With r2SCAN+rVV10, we obtain for the TiN(110)/ML GeSe junction (remark: the sheet didn't stay whole) an energy per unit area to separate the interface into unrelaxed slabs of 2.970 J m⁻², a contact work function of 3.060 eV and a vacuum-level shift ΔE_vac upon sheet adsorption of 1.181 eV.
With r2SCAN+rVV10, we obtain for the Pt(110)/ML BiOCl junction an energy per unit area to separate the interface into unrelaxed slabs of 0.738 J m⁻², a height of the monolayer above the substrate surface of 2.288 Å, a contact work function of 5.350 eV and a vacuum-level shift ΔE_vac upon sheet adsorption of -0.555 eV.
Calculations on the VSe₂/ML PtTe₂ junction with r2SCAN+rVV10 yield an energy per unit area to separate the interface into unrelaxed slabs of 0.317 J m⁻², a height of the monolayer above the substrate surface of 3.353 Å, a contact work function of 5.220 eV and a vacuum-level shift ΔE_vac upon sheet adsorption of -0.503 eV.
Calculations on the W(100)/ML WSSe (S side down) junction with r2SCAN+rVV10 yield an energy per unit area to separate the interface into unrelaxed slabs of 1.98 J m⁻², a height of the monolayer above the substrate surface of 2.23 Å, a contact work function of 4.21 eV and a vacuum-level shift ΔE_vac upon sheet adsorption of -0.376 eV.
With r2SCAN+rVV10, we obtain for monolayer ZrSe2 on Pt(110) (remark: the sheet didn't stay whole) an energy per unit area to separate the interface into unrelaxed slabs of 1.955 J m⁻², a height of the monolayer above the substrate surface of 2.066 Å, a contact work function of 5.459 eV and a vacuum-level shift ΔE_vac upon sheet adsorption of -0.291 eV.
Calculations on the Al(111)/ML MoS₂ junction with r2SCAN+rVV10 yield an energy per unit area to separate the interface into unrelaxed slabs of 0.420 J m⁻², a height of the monolayer above the substrate surface of 3.143 Å, a contact work function of 4.129 eV and a vacuum-level shift ΔE_vac upon sheet adsorption of 0.465 eV.
Calculations on the Ru(0001)/ML WSi₂N₄ junction with r2SCAN+rVV10 yield an energy per unit area to separate the interface into unrelaxed slabs of 0.499 J m⁻², a height of the monolayer above the substrate surface of 3.13 Å, a contact work function of 4.99 eV and a vacuum-level shift ΔE_vac upon sheet adsorption of -1.20 eV.
Calculations on monolayer PdS2 on Pt(111) with r2SCAN+rVV10 (remark: the sheet didn't stay whole) yield an energy per unit area to separate the interface into unrelaxed slabs of 1.672 J m⁻², a height of the monolayer above the substrate surface of 2.165 Å, a contact work function of 5.836 eV and a vacuum-level shift ΔE_vac upon sheet adsorption of -0.801 eV.